{"formula": "Ni2Pd13", "sg": "P-1, triclinic", "xc": "r2SCAN meta-GGA", "theoretical density [g/cc]": 11.43, "E_hull (compound itself excluded from the hull) [meV per atom]": 12, "cohesive energy (E_coh) [eV atom⁻¹]": 4.17, "electronic density of states at the Fermi level N(EF) [per eV per atom]": 1.05}
{"formula": "ScAlO3 perovskite", "case": "point defect V_O^0, O-rich limit", "xc": "r2SCAN meta-GGA", "formation energy [eV]": 6.90}
{"formula": "Mg2Ge2As3P", "sg": "C2, monoclinic", "xc": "strained cells' stresses (r²SCAN)", "longitudinal (P-wave) modulus fed into AMSET [GPa]": 103}
{"formula": "Ba2Sr3Zn2", "sg": "Cmmm, orthorhombic", "xc": "r2SCAN meta-GGA", "L*": 80, "CIELAB a* (+ red, − green)": 0.00, "CIELAB yellow-blue coordinate b*": 10, "CIELAB chroma C*": 10}
{"formula": "TmAgSi", "sg": "P-62m", "xc": "r2SCAN meta-GGA", "ε1 at 633 nm": 7.9, "dielectric loss factor ε″ at 633 nm wavelength": 18}
{"formula": "SrRhB", "sg": "P4/nmm, tetragonal", "xc": "r²SCAN+rVV10", "average Rh Bader charge [e]": -0.52, "average B Bader charge [e]": -0.50}
{"formula": "Mg2RhZn6", "sg": "P42/mnm, tetragonal", "xc": "r2SCAN meta-GGA", "calculated energy band gap [eV]": 0.00}
{"formula": "Cu2CdSiTeSe3", "sg": "Cm", "case": "Mg on Cu's site, in the growth that favours it most", "xc": "r²SCAN with HSE06 band edges", "formation energy with the Fermi level at midgap [eV]": 0.80}
{"formula": "Cs4K2BiP", "sg": "P-6m2, hexagonal", "xc": "r²SCAN+rVV10", "electric field gradient (EFG) Vzz at bismuth nuclei [×10²¹ V/m²]": 8.31, "asymmetry parameter of the electric field gradient at Bi": 0.00, "abs(CQ) for Bi [MHz]": 84.8, "highest zero-field quadrupole resonance frequency of the Bi nuclei [MHz]": 14.1, "electric field gradient (EFG) Vzz at phosphorus nuclei [×10²¹ V/m²]": -0.97, "asymmetry parameter of the electric field gradient at P": 0.00}
{"formula": "Y5Co5Ga", "sg": "Cmcm, orthorhombic", "xc": "r²SCAN+rVV10", "maximum magnetic moment on an individual atom [μB]": 1.42, "μ0M [T]": 0.00, "absolute DOS spin polarization at EF [%]": 0.00, "min(E_non-FM) − EFM [meV per magnetic atom]": -7}
{"formula": "Na14Mn2O9", "sg": "P-3, trigonal", "xc": "r²SCAN+U", "shortest Mn–O bond length [Å]": 2.08, "shortest Na–O bond length [Å]": 2.30}
{"formula": "Rb3PS4", "sg": "Pnma", "xc": "r²SCAN+rVV10 shifted to the HSE06 gap", "optical absorption edge at 1 μm⁻¹ (direct transitions only) [eV]": 4.29, "calculated excess of the optical onset over the energy gap [eV]": 0.22, "optical absorption edge at 10 μm⁻¹ (direct transitions only) [eV]": 4.55, "α_dir(589 nm) [per μm]": 0.00, "ideal solar conversion efficiency of a 0.5 micron thick PV cell without phonon-assisted absorption [%]": 0.0}
{"formula": "CaMgAl", "sg": "Imma, orthorhombic", "xc": "GGA-PBEsol", "calculated energy band gap [eV]": 0.00}
{"formula": "LiBa4Pu3O12", "sg": "C2/m, monoclinic", "xc": "r²SCAN+U", "volume per atom [A^3/atom]": 16.2}
{"formula": "HfSnO4", "sg": "I-4m2", "case": "at 600 K", "xc": "r2SCAN meta-GGA", "a-axis lattice thermal conductivity [W/(m K)]": 11, "b-axis lattice thermal conductivity [W/(m K)]": 11, "c-axis lattice thermal conductivity [W/(m K)]": 5.6}
{"formula": "NiCoMnF6", "sg": "P42nm, tetragonal", "case": "evaluated at temperature T = 300 K", "xc": "r²SCAN+U", "frequency at 50% cumulative lattice thermal conductivity [cm^-1]": 76, "frequency at 90% cumulative lattice thermal conductivity [cm^-1]": 200}